First-principles data

| compound | symmetry | theory | result |
|---|---|---|---|
| BiAlRbH | No. 156 | r2SCAN | mass per unit volume 4.756 g cm⁻³; mean NN distance 2.216 Å; length of lattice vector a 4.527 Å; unit-cell parameter c 6.345 Å; mean distance between the Al site and its first-shell neighbors 1.649 Å |
| RbSeF₅ | No. 62 | r2SCAN with spin–orbit coupling | magnitude of the valence-band spin splitting 0.00 meV; valence-band linear Rashba/Dresselhaus spin-splitting coefficient 0.00 eV Å; spin-splitting energy ΔE (CB) 0.00 meV; SOC-induced spin-splitting parameter α (conduction band) 0.00 eV Å |